First-principles data

Formula	Symmetry	Functional	Remark	Result
trigonal YPd3Bi3	P3m1	r²SCAN+rVV10	-	conventional cell volume (Z = 11) 1799 Å³; volume per atom 23.36 Å³
monoclinic PtGa2Al8	C2/m	r2SCAN	-	unit cell volume 378.4 Å³; number of formula units Z 2; volume per atom 17.20 Å³
SrRuNiO6	P312	r2SCAN	-	unit-cell volume (Z = 1) 116.3 Å³; volume per atom 12.92 Å³
tetragonal Tl3GaS4	I422	r2SCAN	-	volume of the unit cell (16 atoms) 407.4 Å³
Ra2Pd3Tl	Cm	r2SCAN	-	conventional cell volume 345.5 Å³; number of atoms in the cell 12
cubic ordered Cs0.25Li0.75NbS3	Im-3	r2SCAN	-	conventional cell volume (40 atoms) 801.9 Å³; volume per atom 20.05 Å³
orthorhombic Mg2Pd10Al3Ga	Amm2	r2SCAN	-	unit-cell volume 472.2 Å³; number of formula units Z 2; volume per atom 14.76 Å³
GeTaSe4	C2/m	r²SCAN+rVV10	-	cell volume V (12 atoms) 280.8 Å³; volume per atom 23.40 Å³
rhombohedral Zr13Co8Au6Sn13	R3	r2SCAN	-	volume of the unit cell (hexagonal axes) 2418 Å³; number of atoms in the cell 120
orthorhombic SnSi5C6	Pmm2	HISS	-	volume of the conventional unit cell (12 atoms) 131.0 Å³
triclinic NbGe6	P-1	r2SCAN	-	cell volume V (Z = 10) 1423 Å³; volume per atom 20.33 Å³
tetragonal FeBr4	I-42m	r²SCAN+D3(BJ)	-	cell volume (Z = 2) 301.6 Å³
Mg3ZnO4	Cmmm	PBEsol+D3(BJ)	-	volume of the unit cell 149.0 Å³; number of formula units Z 2; volume per atom 9.314 Å³
HfZrO4	I-4m2	PET-OMat-S (machine-learned potential)	-	unit cell volume (12 atoms) 172.4 Å³
triclinic C7H7N5O3	P-1	r²SCAN+rVV10	-	unit cell volume 362.6 Å³; number of formula units Z 2
Cr2NiRh6	Fmmm	r2SCAN	-	volume of the conventional unit cell 476.6 Å³; number of atoms in the cell 36
rhombohedral Mg3Zr2	R-3m	r²SCAN+SOC	-	unit cell volume (hexagonal axes) 349.9 Å³; number of formula units Z 3
Ag3Cu3Sn2	Pmm2	PBE	-	volume of the conventional unit cell (Z = 1) 137.2 Å³
cubic zirconium vanadate	Pa-3	HSE06	-	cell volume 702.4 Å³; number of atoms in the cell 40; volume per atom 17.56 Å³
rhombohedral nickel orthotellurate	R3	HSE06+D3	D3 may have made this false	volume of the conventional unit cell (hexagonal axes, Z = 3) 305.1 Å³; volume per atom 10.17 Å³
Rb6AmO6	R-3	r2SCAN	-	unit cell volume (hexagonal axes) 838.1 Å³; number of atoms in the cell 39; volume per atom 21.49 Å³
Zn2AlSn7	P-1	r2SCAN	-	unit cell volume (20 atoms) 593.4 Å³; volume per atom 29.67 Å³
rhombohedral In5AsSb4	R3m	PBE	-	unit cell volume (hexagonal axes) 1054 Å³; number of formula units Z 3
rhombohedral CaPbTe2	R-3m	r2SCAN	-	volume of the conventional unit cell (hexagonal axes, 12 atoms) 408.1 Å³
cubic manganese	Pm-3n	MS-B86bl	-	unit cell volume (8 atoms) 83.80 Å³
BaSnO3	Pnma	rigid-ion Morse (force field)	doubtful: it relaxed to a cell whose proportions differ from the given one's by over 8%	unit cell volume (Z = 4) 362.2 Å³
LuTa2VB8	P6/mmm	r2SCAN	-	cell volume V (Z = 1) 109.8 Å³
Pb3HfZrTiO9	Cm	SevenNet-0 (machine-learned potential)	-	volume of the unit cell 426.6 Å³; number of formula units Z 2
monoclinic Cu4SnPbTe6	Cm	PBEsol	-	volume of the unit cell (Z = 2) 682.3 Å³
Ba3VN3	P63/m	r2SCAN	-	volume of the unit cell 344.1 Å³; number of atoms in the cell 14; volume per atom 24.58 Å³
Sr2AgAl	Fm-3m	PBEsol	-	volume of the unit cell (16 atoms) 465.2 Å³; volume per atom 29.08 Å³
tetragonal LuSbO4	I41/amd	r2SCAN	-	volume of the unit cell 340.5 Å³; number of formula units Z 4; volume per atom 14.19 Å³